DFT results

When CoPd2Ni4 (#160) is calculated with PBEsol+DMFT, the Sommerfeld coefficient γ is 147.63 mJ/(mol K²).
When SmNi3B2 (P6/mmm) is calculated with PBEsol+DMFT, the Sommerfeld coefficient γ is 10.860 mJ/(mol K²).
When the (110) facet of RhZnSn (#216) (thickness t = 4.3 Å) is calculated with PBEsol+DMFT, the Sommerfeld coefficient γ is 4.647 mJ/(mol K²).
We ran PBEsol+DMFT on Hf2VAu (P4/mmm) and found that its Sommerfeld coefficient γ is 16.232 mJ/(mol K²).